Calculated properties

compound; symmetry; theory; interband ε2 (3 eV); interband ε2 (5 eV)
AuCr2S4; Fd-3m; DFT (r2SCAN); 8.4; 4.8
Ca5PdGa2; I4/mcm, tetragonal; DFT (r2SCAN); 4.8; 4.4